monoclinic NiIr2Ge4 (C2/m, monoclinic) was studied in PBEsol+DMFT, where its electronic heat capacity coefficient γ equals 6.160 mJ/(mol K²).
orthorhombic InPdSb (Fmmm, orthorhombic) was studied in PBEsol+DMFT, where its electronic heat capacity coefficient γ equals 2.502 mJ/(mol K²).